We ran r2SCAN meta-GGA on diffusion of the Sn_{Si}-V_{Si} complex in 4H-carborundum (charge state 0, unpaired electrons: 2) (remark: this method missed its lab check) and found that its migration barrier (within the (0 0 1) plane) is 5.75 eV.